r2SCAN meta-GGA gives rhombohedral LaMg<sub>16</sub>Al<sub>12</sub> intermetallic (space group R3m) an energy above the hull (EAH) of 18 meV per atom, a cohesion energy of 2.63 eV atom⁻¹, a Fermi-level density of states of 0.30 per eV per atom, an unrenormalized Sommerfeld coefficient γ<sub>0</sub> of 20.6 mJ/(mol K²) and a ρ<sub>calc</sub> of 2.41 g/cm^3.
r²SCAN+rVV10 gives K3Ce3MnS8 (space group R-3m) an energy above the hull (EAH) of 69 meV per atom, a cohesion energy of 4.74 eV atom⁻¹, a Fermi-level density of states of 0.98 per eV per atom, an unrenormalized Sommerfeld coefficient γ<sub>0</sub> of 34.6 mJ/(mol K²) and a ρ<sub>calc</sub> of 3.42 g/cm^3.